Compound & Space group & System & Functional & Remark & Result \\
\hline
Ca3W2N6 & I4/mmm & electrons & r2SCAN with spin–orbit coupling & The undoped crystal's own electrons and holes change the coefficient by 10 μV/K or more up to 10²⁰ per cm³ at 300 K, up to 10²¹ at 600 K and up to 10²¹ at 900 K, and the second set's often at heavier doping and lower temperature too. Those values, of which some even have their sign reversed, hang on the overlap, and on giving electrons and holes the same relaxation time. r2SCAN can close a real gap. HSE06 gives these bands no gap & Seebeck coefficient at 900 K and a carrier concentration of 1e+18 cm⁻³ 5 μV K⁻¹; Seebeck coefficient at 900 K and a carrier concentration of 1e+19 cm⁻³ 5 μV K⁻¹; Seebeck coefficient at 900 K and a carrier concentration of 1e+20 cm⁻³ 4 μV K⁻¹; Seebeck coefficient at 900 K and a carrier concentration of 1e+21 cm⁻³ -9 μV K⁻¹ \\
Co3FeS4 & P-43m & - & r2SCAN & - & elastic stiffness constant C11 94.0 GPa; elastic stiffness constant C12 20.2 GPa; elastic stiffness constant C44 25.5 GPa \\
NaHfS2 & P6_3/mmc & - & rev-vdW-DF2 & - & volume 19.3 Å³/atom \\
Na3CeRh2S6 & C2/m & - & r2SCAN & - & magnetic moment 0.00 μB/atom \\
Zn4SSe3 & Cm & - & HSE06 & - & calculated minimum direct energy gap 2.541 eV \\
Ga3Al2 & P-1 & - & r2SCAN & - & plasma frequency 9.92 eV; rms electron group velocity at E_F 13.3 ×10⁵ m/s; product of resistivity and mean free path 6.97 ×10⁻¹⁶ Ω m²; plasma frequency along the direction where it is lowest 9.08 eV; largest principal plasma frequency 10.69 eV; best-axis ρλ 6.20 ×10⁻¹⁶ Ω m² \\
C10H10ClN3O2S & P-1 & - & r2SCAN+rVV10 shifted to the HSE06 gap & - & long-wavelength refractive index 1.91; optical permittivity ε_opt 3.64; RI at 589 nm 2.07; zero-frequency electronic birefringence Δn(0) 0.652; refractive-index anisotropy at 589 nm 0.963; E_onset (direct absorption, α = 1/μm) 2.71 eV \\
La2AgSn & Fm-3m & - & r2SCAN & - & unscreened Drude ħω_p 2.40 eV; energy of the lowest plasmon mode 11.42 eV; opaque-surface solar absorptance α_sol 46 %; T_vis of a 10 nm film 24 %; mean imaginary part of the interband dielectric function from 800 to 2500 nm 28 \\
Sc6MgHf2 & P-6m2 & - & r2SCAN & - & maximum local spin magnetic moment μ_spin within a sphere 0.60 Bohr magnetons; average spin splitting within 1 eV below the valence band maximum 0.007 eV; mean spin-splitting energy over the first 1 eV of the unoccupied bands 0.005 eV; highest degree of spin polarisation of an electric current 0.0 %; energy of the lowest competing magnetic order relative to the lowest altermagnetic order -0.8 meV per magnetic atom \\
Pb2BiTaO6 & C2/m & (100)-plane biaxial strain: -1% & rev-vdW-DF2 & - & hole effective mass (harmonic mean over directions) 0.513 m_0; total energy per atom referenced to zero strain 2.028 meV per atom; mean biaxial stress (tension positive) -2.447 GPa \\
Ti2CoPtNi2Zn2 & C222 & - & PET-OMat-S (machine-learned potential) & - & K_0 172 GPa \\
TiPt2Zn & I4/mmm & - & r2SCAN & - & V_zz(Ti) -0.56 ×10²¹ V/m²; titanium electric field gradient (EFG) asymmetry parameter 0.00; magnitude of the Ti quadrupole coupling constant 3.35 MHz; highest ν_NQR(Ti) 0.717 MHz; zinc electric field gradient (EFG) asymmetry parameter 0.00 \\
LaAg2Au4 & I4/mmm & - & r2SCAN & - & K_0 107 GPa \\
K3Sc3ZrS8 & R-3m & - & r2SCAN shifted to the HSE06 gap & - & calculated offset of the absorption onset above the band gap 0.25 eV; E_onset (direct absorption, α = 10/μm) 3.34 eV; α_dir(589 nm) 0.00 per μm; ideal solar cell efficiency for a 0.5 μm thick absorber with direct absorption only 8.2 % \\
Y3Zn4Al7 & C2/m & - & r2SCAN & - & mean imaginary part of the interband dielectric function from 800 to 2500 nm 36 \\
AlLaZnIn2 & I-4m2 & constrained to the MgLaZnIn2 lattice & HISS+SOC & - & calculated band gap 0.00 eV \\
Ca2AuZn6 & P-3m1 & - & r2SCAN & - & volume 18.4 Å³/atom \\
BiGaAlSe4 & P4/nnc & at 300 kelvin & r2SCAN+rVV10 & - & third-order anharmonic force in classically sampled thermal configurations as a percent of the harmonic force 17; percent 4-phonon contribution to τ⁻¹ of heat-carrying phonons 6; coherences' conductivity κ_C as a percentage of total lattice thermal conductivity 4 \\
AgCoTe2 & R-3m & - & r2SCAN+rVV10 & - & shortest Co–Te bond length 2.54 Å; shortest Ag–Te bond length 2.66 Å \\
RaCuScSe3 & Cmcm & - & r2SCAN+rVV10 & - & mean Bader basin volume V_Bader of Ra 29.4 Å^3; mean Bader basin volume V_Bader of Cu 13.8 Å^3; mean Bader basin volume V_Bader of Sc 10.9 Å^3; mean Bader basin volume V_Bader of Se 31.1 Å^3 \\
argyrodite (Ag8GeS6) & - & sulfur-site chlorine, position 4a, x/a = 0.12, y/b = 0.27, z/c = -0.01 & r2SCAN with HSE06 band edges & - & (+/0) charge transition level above the VBM 1.52 eV; (+/0) charge transition level below the CBM 0.01 eV \\
SrCa8As6 & R-3 & - & r2SCAN and r2SCAN+rVV10 & - & optical permittivity ε_opt 6.76; ionic contribution to the dielectric constant 7.24; refractive index (RI) 2.60; birefringence Δn 0.093; sub-gap reflectivity R 0.198; α_e 67.8 Å³ per formula unit \\
Ba2BiAs2 & Immm & - & r2SCAN+rVV10 & - & Ba 5d partial density of states at the Fermi level per eV per Ba atom 0.17; Bi 6s partial density of states at the Fermi level per eV per Bi atom 0.022; Bi 6p partial density of states at the Fermi level per eV per Bi atom 0.58; As 4s partial density of states at the Fermi level per eV per As atom 0.058; As 4p partial density of states at the Fermi level per eV per As atom 0.33 \\
Fr3RuH7 & Fmm2 & - & r2SCAN & - & VB1–VB2 splitting 0.00 eV \\